First-principles data

* monoclinic ZrMgLi$_2$Se$_3$S (space group Pm): PBEsol density 4.279 g/cm³, mean distance to the nearest neighbour 2.617 Å, lattice constant a 6.537 Å, lattice constant b 3.794 Å, lattice constant c 6.595 Å, β of the conventional cell 109.1 °
* rhombohedral Rb$_2$PtI$_6$O$_{18}$ (space group R-3), 300 K: r2SCAN median free path (heat carriers) 16 nm, median speed (heat carriers) 1.8 km/s, median lifetime (heat carriers) 8.0 ps
* tetragonal Cu$_4$Ca$_2$AsP$_3$ (space group P-4m2): r2SCAN interband ε2 (0.5 eV) 39, interband ε2 (0.75 eV) 20, interband ε2 (1 eV) 14, interband ε2 (1.25 eV) 7.9, interband ε2 (1.5 eV) 5.2, interband ε2 (2 eV) 3.8
* rhombohedral PbNiO$_3$ (space group R-3): PBEsol lowest optical phonon at the zone centre (negative if imaginary) 85.22 cm⁻¹
* monoclinic Bi$_2$PmTl$_3$S$_6$ (space group C2/m): r2SCAN+rVV10 (remark: 4f levels left out) calculated least direct gap 1.66 eV
* hexagonal Ba$_4$OCl$_6$ (space group P6$_3$mc), n-type conduction: HSE06+SOC Seebeck coefficient at 300 K (doping 1e+18 per cm³) -392 μV/K, Seebeck coefficient at 300 K (doping 1e+19 per cm³) -202 μV/K, Seebeck coefficient at 300 K (doping 1e+20 per cm³) -62 μV/K, Seebeck coefficient at 300 K (doping 1e+21 per cm³) -56 μV/K
* tetragonal Pt$_5$FeP (space group P4/mmm): r2SCAN shear modulus 80.5 GPa, Young's modulus 217 GPa, Poisson ratio 0.35, density 16.9 g/cm³, hydrostatic bulk modulus 241 GPa, universal anisotropy index 0.54
* LuOAt (space group P4/nmm): r2SCAN+rVV10 calculated least direct gap 3.31 eV, calculated band gap with spin-orbit coupling 2.26 eV, calculated least direct gap with spin-orbit coupling 2.41 eV
* triclinic Mo$_{16}$YO$_{44}$ (space group P1): r2SCAN+U elastic constant (C44) 20.3 GPa, elastic constant (C55) 19.2 GPa, elastic constant (C66) 35.5 GPa, elastic constant (C14) 3.2 GPa, elastic constant (C15) 1.7 GPa, elastic constant (C16) 0.8 GPa
* cubic PdNi$_6$O$_8$ (space group Fm-3m): r2SCAN+U shifted to the HSE06 gap onset of direct absorption at 10 per μm 3.93 eV, direct absorption at 589 nm 0.00 per μm, efficiency of an ideal solar cell 0.5 μm thick by direct absorption 0.5 %
* tetragonal RhLaCN (space group P4/nmm): r2SCAN absorption of a small sphere in water (400 to 700 nm) 12 μm²/μm³, absorption of a small sphere in water (700 to 1350 nm) 11 μm²/μm³
* triclinic Sn$_2$AcRbBr$_8$ (space group P-1): r2SCAN+rVV10 field gradient Vzz (Sn) -11.2 ×10²¹ V/m², field gradient's asymmetry (Sn) 0.14